r2SCAN+rVV10 with HSE06 band edges run on tetragonal CuBSe2(110) on a rhombohedral RbTmS2(10-14) substrate (remark: 4f levels left out) finished: valence offset (film less substrate) = 1.22 eV, conduction offset (film less substrate) = 0.380 eV
r2SCAN+U run on FeVO4 in Imma, orthorhombic finished: energy above hull = 38 meV/atom, density = 4.52 g/cm³ [lab value: FeVO4 (P-1): density = 3650 kg/m³]
r2SCAN run on BaLaTi2O6 in P4/mmm, tetragonal, under 15 GPa pressure finished: lattice constant a = 3.883 Å, lattice constant c = 7.734 Å, density = 6.664 g/cm³, mean distance to the nearest neighbour = 2.089 Å, shortest distance from Ti to its first shell of neighbours = 1.921 Å, longest distance from Ti to its first shell of neighbours = 1.946 Å
PET-OMat-S (machine-learned potential) run on YZn2AlSi in Imm2, orthorhombic finished: bulk modulus = 83 GPa
r2SCAN run on TiMo7 in Cmmm, orthorhombic, biaxial ε∥ = -3%, (100) plane finished: density of states within about 0.2 eV of the Fermi level = 0.656 states/eV per atom, energy relative to the unstrained cell = 45.05 meV/atom, mean in-plane stress, positive in tension = -15.41 GPa
r2SCAN run on Ni2Be3Si in R-3m finished: density = 4.98 g/cm³, cohesive energy = 4.58 eV/atom, states at Fermi level = 0.335 per eV per atom
MACE-MPA-0 (machine-learned potential) run on Zr2VMnGe2 in P-4m2, tetragonal finished: lowest optical phonon at the zone centre (negative if imaginary) = 93.27 cm⁻¹
r2SCAN run on Sr2LaGa11O20 in Cm finished: field gradient Vzz (La) = -11.4 ×10²¹ V/m², field gradient's asymmetry (La) = 0.09, quadrupole coupling size (La) = 56.7 MHz, highest NQR line (La) = 12.2 MHz